Simulation summary

With DFT-r2SCAN, we obtain for the (102) surface plane of SrMnAsF in P4/nmm (MnF-terminated, with As beneath, from the bulk band edges) a surface electron affinity of 2.48 eV.
Calculations on the (100) surface plane of As2SeS2 in P21/c (S-terminated, with As beneath) with r2SCAN+rVV10 yield an outer atoms move out from slab middle (S) of 0.11 Å.